Calculated properties

compound & space group & system & functional & result \\
\hline
NiAs-type TiS & - & -3.6% uniaxial strain along [1-100] & vdW-DF2 & lowest optical phonon at the zone centre (negative if imaginary) 203.5 cm⁻¹ \\
Ba2TiSe4 & P21/m & at 600 K & r2SCAN+rVV10 & lattice thermal conductivity (a) 0.45 W/(m K); lattice thermal conductivity (b) 0.44 W/(m K); lattice thermal conductivity (c) 0.55 W/(m K) \\